barium magnesium silicide BaMgSi [Pnma], electron carriers by r2SCAN + SOC (remark: The undoped crystal's own electrons and holes change the coefficient by 10 μV/K or more up to 10¹⁸ per cm³ at 300 K, up to 10¹⁹ at 600 K and up to 10²⁰ at 900 K, and the second set's often at heavier doping and lower temperature too. Those values, of which some even have their sign reversed, hang on the gap, and on giving electrons and holes the same relaxation time. r2SCAN usually makes a gap too narrow. HSE06 gives these bands a gap of 0.37 eV) -> max. power factor/τ (Seebeck magnitude ≥ 100 μV/K, T = 300 K) 6.7 ×10¹⁰ W/(m K² s)
GaAl3As4 [P-43m], electrons by HSE06 + SOC -> max. power factor/τ (Seebeck magnitude ≥ 100 μV/K, T = 300 K) 5.6 ×10¹⁰ W/(m K² s), max. power factor/τ (Seebeck magnitude ≥ 100 μV/K, T = 600 K) 29 ×10¹⁰ W/(m K² s), max. power factor/τ (Seebeck magnitude ≥ 100 μV/K, T = 900 K) 60 ×10¹⁰ W/(m K² s)
BaSrHf2O6 [I-42m], electrons by r2SCAN + SOC -> maximum power factor divided by relaxation time at 300 K 7.4 ×10¹⁰ W/(m K² s), maximum power factor divided by relaxation time at 600 K 29 ×10¹⁰ W/(m K² s), maximum power factor divided by relaxation time at 900 K 58 ×10¹⁰ W/(m K² s)
scandium carbodiimide [C2/m], positive charge carriers (holes) by r2SCAN + SOC -> maximum power factor divided by relaxation time at 300 K 8.5 ×10¹⁰ W/(m K² s), maximum power factor divided by relaxation time at 600 K 17 ×10¹⁰ W/(m K² s), maximum power factor divided by relaxation time at 900 K 26 ×10¹⁰ W/(m K² s)
anorthite (CAS2) [P-1], positive charge carriers (holes) by r2SCAN + SOC (remark: The holes are so heavy that they may hop rather than move in bands, which the calculation assumes) -> maximum power factor divided by relaxation time at 300 K 4.5 ×10¹⁰ W/(m K² s), maximum power factor divided by relaxation time at 600 K 6.0 ×10¹⁰ W/(m K² s), maximum power factor divided by relaxation time at 900 K 6.0 ×10¹⁰ W/(m K² s)
ordered AlSb0.5As0.5 [P-4m2], positive charge carriers (holes) by HSE06 + SOC -> maximum power factor divided by relaxation time at 300 K 6.4 ×10¹⁰ W/(m K² s), maximum power factor divided by relaxation time at 600 K 24 ×10¹⁰ W/(m K² s), maximum power factor divided by relaxation time at 900 K 54 ×10¹⁰ W/(m K² s)
CaSnTeO6 [P312], electron carriers by r2SCAN + SOC -> maximum power factor divided by relaxation time at 300 K 2.7 ×10¹⁰ W/(m K² s), maximum power factor divided by relaxation time at 600 K 7.4 ×10¹⁰ W/(m K² s), maximum power factor divided by relaxation time at 900 K 13 ×10¹⁰ W/(m K² s)
gallium bismuth arsenide Ga4BiAs3 [Amm2], positive charge carriers (holes) by r2SCAN + SOC (remark: The undoped crystal's own electrons and holes change the coefficient by 10 μV/K or more up to 10¹⁹ per cm³ at 300 K, up to 10²⁰ at 600 K and up to 10²⁰ at 900 K, and the second set's often at heavier doping and lower temperature too. Those values, of which some even have their sign reversed, hang on the overlap, and on giving electrons and holes the same relaxation time. r2SCAN can close a real gap. HSE06 gives these bands a gap of 0.04 eV) -> max. power factor/τ (Seebeck magnitude ≥ 100 μV/K, T = 300 K) 5.2 ×10¹⁰ W/(m K² s), max. power factor/τ (Seebeck magnitude ≥ 100 μV/K, T = 600 K) 9.3 ×10¹⁰ W/(m K² s)
LiYF4 [I41/a], holes by r2SCAN + SOC (remark: The holes are so heavy that they may hop rather than move in bands, which the calculation assumes) -> maximum power factor divided by relaxation time at 300 K 17 ×10¹⁰ W/(m K² s), maximum power factor divided by relaxation time at 600 K 17 ×10¹⁰ W/(m K² s), maximum power factor divided by relaxation time at 900 K 16 ×10¹⁰ W/(m K² s)
Sb2AsSe2 [C2/m], electron carriers by HSE06 + SOC -> max. power factor/τ (Seebeck magnitude ≥ 100 μV/K, T = 300 K) 5.2 ×10¹⁰ W/(m K² s), max. power factor/τ (Seebeck magnitude ≥ 100 μV/K, T = 600 K) 19 ×10¹⁰ W/(m K² s)
Bi(BF4)3 [P63/m], electron carriers by HSE06 + SOC (remark: The electrons are so heavy that they may hop rather than move in bands, which the calculation assumes) -> maximum power factor divided by relaxation time at 300 K 8.8 ×10¹⁰ W/(m K² s), maximum power factor divided by relaxation time at 600 K 7.4 ×10¹⁰ W/(m K² s), maximum power factor divided by relaxation time at 900 K 5.7 ×10¹⁰ W/(m K² s)
KAlH4P4O14 [P-1], electron carriers by HSE06 + SOC -> maximum power factor divided by relaxation time at 300 K 3.0 ×10¹⁰ W/(m K² s), maximum power factor divided by relaxation time at 600 K 8.4 ×10¹⁰ W/(m K² s), maximum power factor divided by relaxation time at 900 K 15 ×10¹⁰ W/(m K² s)
Cu2GaAlO4 [P-3m1], holes by HSE06 + SOC -> maximum power factor divided by relaxation time at 300 K 48 ×10¹⁰ W/(m K² s), maximum power factor divided by relaxation time at 600 K 84 ×10¹⁰ W/(m K² s), maximum power factor divided by relaxation time at 900 K 110 ×10¹⁰ W/(m K² s)
LaTaO4 [Cmc21], electrons by r2SCAN + SOC -> max. power factor/τ (Seebeck magnitude ≥ 100 μV/K, T = 300 K) 12 ×10¹⁰ W/(m K² s)
sodium holmium sulfide NaHoS2 [R-3m], positive charge carriers (holes) by r2SCAN + SOC -> max. power factor/τ (Seebeck magnitude ≥ 100 μV/K, T = 300 K) 13 ×10¹⁰ W/(m K² s)
fluorite-type lead fluoride, electron carriers by r2SCAN + SOC -> maximum power factor divided by relaxation time at 300 K 17 ×10¹⁰ W/(m K² s), maximum power factor divided by relaxation time at 600 K 42 ×10¹⁰ W/(m K² s), maximum power factor divided by relaxation time at 900 K 69 ×10¹⁰ W/(m K² s)
Ba2TeSe [Pmmn], electrons by r2SCAN + SOC -> maximum power factor divided by relaxation time at 300 K 10 ×10¹⁰ W/(m K² s), maximum power factor divided by relaxation time at 600 K 29 ×10¹⁰ W/(m K² s), maximum power factor divided by relaxation time at 900 K 51 ×10¹⁰ W/(m K² s)
thallium lead zirconium sulfide Tl2PbZrS4 [C2/c], electron carriers by HSE06 + SOC -> maximum power factor divided by relaxation time at 300 K 2.5 ×10¹⁰ W/(m K² s), maximum power factor divided by relaxation time at 600 K 8.2 ×10¹⁰ W/(m K² s), maximum power factor divided by relaxation time at 900 K 15 ×10¹⁰ W/(m K² s)
ZnC4N2H4I2 [P21/m], holes by HSE06 + SOC -> maximum power factor divided by relaxation time at 300 K 10 ×10¹⁰ W/(m K² s), maximum power factor divided by relaxation time at 600 K 13 ×10¹⁰ W/(m K² s), maximum power factor divided by relaxation time at 900 K 12 ×10¹⁰ W/(m K² s)
lanthanum magnesium niobium nitride LaMg2NbN4 [Pmn21], electron carriers by r2SCAN + SOC -> maximum power factor divided by relaxation time at 300 K 5.7 ×10¹⁰ W/(m K² s), maximum power factor divided by relaxation time at 600 K 16 ×10¹⁰ W/(m K² s), maximum power factor divided by relaxation time at 900 K 27 ×10¹⁰ W/(m K² s)
ordered InAs0.75P0.25 [Pmm2], positive charge carriers (holes) by r2SCAN + SOC (remark: The undoped crystal's own electrons and holes change the coefficient by 10 μV/K or more up to 10¹⁸ per cm³ at 600 K and up to 10¹⁹ at 900 K, and the second set's often at heavier doping and lower temperature too. Those values, of which some even have their sign reversed, hang on the gap, and on giving electrons and holes the same relaxation time. r2SCAN usually makes a gap too narrow. HSE06 gives these bands a gap of 0.59 eV) -> max. power factor/τ (Seebeck magnitude ≥ 100 μV/K, T = 300 K) 6.6 ×10¹⁰ W/(m K² s)
Cu2InAlSeS3 [P1], positive charge carriers (holes) by HSE06 + SOC -> max. power factor/τ (Seebeck magnitude ≥ 100 μV/K, T = 300 K) 18 ×10¹⁰ W/(m K² s)
SBN50 [P4/mmm], electron carriers by HSE06 + SOC -> max. power factor/τ (Seebeck magnitude ≥ 100 μV/K, T = 300 K) 22 ×10¹⁰ W/(m K² s)
MgCdSi2As4 [I-4], positive charge carriers (holes) by r2SCAN + SOC -> maximum power factor divided by relaxation time at 300 K 20 ×10¹⁰ W/(m K² s), maximum power factor divided by relaxation time at 600 K 47 ×10¹⁰ W/(m K² s), maximum power factor divided by relaxation time at 900 K 64 ×10¹⁰ W/(m K² s)
antipolar orthorhombic hafnium oxide, electron carriers by HSE06 + SOC -> maximum power factor divided by relaxation time at 300 K 16 ×10¹⁰ W/(m K² s), maximum power factor divided by relaxation time at 600 K 35 ×10¹⁰ W/(m K² s), maximum power factor divided by relaxation time at 900 K 48 ×10¹⁰ W/(m K² s)
scandium oxychloride [Pmmn], positive charge carriers (holes) by HSE06 + SOC -> maximum power factor divided by relaxation time at 300 K 22 ×10¹⁰ W/(m K² s), maximum power factor divided by relaxation time at 600 K 45 ×10¹⁰ W/(m K² s), maximum power factor divided by relaxation time at 900 K 58 ×10¹⁰ W/(m K² s)
monoclinic lanthanum dititanate, positive charge carriers (holes) by r2SCAN + SOC (remark: The holes are so heavy that they may hop rather than move in bands, which the calculation assumes) -> maximum power factor divided by relaxation time at 300 K 4.8 ×10¹⁰ W/(m K² s)
bismuth aluminum selenide BiAl2Se4 [P4/nnc], electron carriers by r2SCAN + SOC -> maximum power factor divided by relaxation time at 300 K 6.8 ×10¹⁰ W/(m K² s), maximum power factor divided by relaxation time at 600 K 7.2 ×10¹⁰ W/(m K² s), maximum power factor divided by relaxation time at 900 K 6.0 ×10¹⁰ W/(m K² s)
rubidium strontium niobium oxide RbSr2Nb3O10 [P4/mmm], positive charge carriers (holes) by r2SCAN + SOC -> maximum power factor divided by relaxation time at 300 K 20 ×10¹⁰ W/(m K² s), maximum power factor divided by relaxation time at 600 K 36 ×10¹⁰ W/(m K² s), maximum power factor divided by relaxation time at 900 K 46 ×10¹⁰ W/(m K² s)
Ba8ZrTi7O24 [I4mm], electrons by r2SCAN + SOC -> maximum power factor divided by relaxation time at 300 K 7.0 ×10¹⁰ W/(m K² s), maximum power factor divided by relaxation time at 600 K 14 ×10¹⁰ W/(m K² s), maximum power factor divided by relaxation time at 900 K 21 ×10¹⁰ W/(m K² s)
TmMoO4Cl [C2/m], electron carriers by DFT-HSE06 -> maximum power factor divided by relaxation time at 300 K 4.8 ×10¹⁰ W/(m K² s), maximum power factor divided by relaxation time at 600 K 12 ×10¹⁰ W/(m K² s), maximum power factor divided by relaxation time at 900 K 17 ×10¹⁰ W/(m K² s)
chalcopyrite cadmium tin phosphide, positive charge carriers (holes) by r2SCAN + SOC (remark: The undoped crystal's own electrons and holes change the coefficient by 10 μV/K or more up to 10¹⁸ per cm³ at 900 K, and the second set's often at heavier doping and lower temperature too. Those values hang on the gap, and on giving electrons and holes the same relaxation time. r2SCAN usually makes a gap too narrow. HSE06 gives these bands a gap of 1.24 eV) -> maximum power factor divided by relaxation time at 300 K 12 ×10¹⁰ W/(m K² s), maximum power factor divided by relaxation time at 600 K 39 ×10¹⁰ W/(m K² s), maximum power factor divided by relaxation time at 900 K 69 ×10¹⁰ W/(m K² s)